Computed values

According to at 0 K, r2SCAN+rVV10, AlAgSiTe4 (I-4, No. 82) has a largest clamped electro-optic coefficient of 5.88 pm/V, a max. n³r^S of 150.2 pm/V and a clamped (n³r/ε)_max with ε along the field of 14.52 pm/V.

According to at 0 K, r2SCAN+rVV10, mercuric bromoiodide (Cmc21, No. 36) has a largest clamped electro-optic coefficient of 4.64 pm/V, a max. n³r^S of 45.6 pm/V and a clamped (n³r/ε)_max with ε along the field of 7.83 pm/V.

At the at 0 K, r2SCAN level, βII-lithium zinc orthosilicate shows a largest clamped electro-optic coefficient of 1.31 pm/V, a largest clamped electro-optic figure of merit n³r/ε with ε along the field of 0.96 pm/V and a constant-strain EO figure of merit n³r in the most favorable direction of 6.5 pm/V.

According to at 0 K, r2SCAN, Bi3Na2KF12 (P3, No. 143) has a largest clamped electro-optic coefficient of 26.48 pm/V, a constant-strain EO figure of merit n³r in the most favorable direction of 133.3 pm/V and a largest clamped electro-optic figure of merit n³r/ε with ε along the field of 2.28 pm/V.

According to at 0 K, r2SCAN, Tl3CsF4 (R3m, No. 160) has a largest clamped electro-optic coefficient of 0.89 pm/V, a max. n³r^S of 4.8 pm/V and a clamped (n³r/ε)_max with ε along the field of 0.65 pm/V.

According to at 0 K, r2SCAN+rVV10, Ag2HgI4 (I-4) has a largest clamped electro-optic coefficient of 14.40 pm/V, a max. n³r^S of 172.9 pm/V and a clamped (n³r/ε)_max with ε along the field of 19.44 pm/V.

According to at 0 K, r2SCAN, rhombohedral perovskite AlBiO3 has a largest clamped electro-optic coefficient of 21.15 pm/V, a constant-strain EO figure of merit n³r in the most favorable direction of 265.6 pm/V and a largest clamped electro-optic figure of merit n³r/ε with ε along the field of 6.42 pm/V.

According to at 0 K, the Pockels tensor, Ruddlesden–Popper TiLaKO4 has a largest clamped electro-optic coefficient of 0.00 pm/V, a largest clamped electro-optic figure of merit n³r/ε with ε along the field of 0.00 pm/V and a constant-strain EO figure of merit n³r in the most favorable direction of 0.0 pm/V.